First-principles data

r²SCAN gives Zr8Co2IrCu (C222) a formation energy of -0.3 eV per atom.
optB86b-vdW predicts that La2BiN (P4/nmm) has a formation energy of -1.4 eV per atom.
r²SCAN predicts that Ta2TiN3 (Amm2) has a formation energy of -1.4 eV per atom.
vdW-DF-C09 gives a sheet of Sn2SSe3 (P2/m) (1 layer) (remark: doubtful: it includes the strain energy of another functional's geometry) a formation energy of -0.3 eV per atom.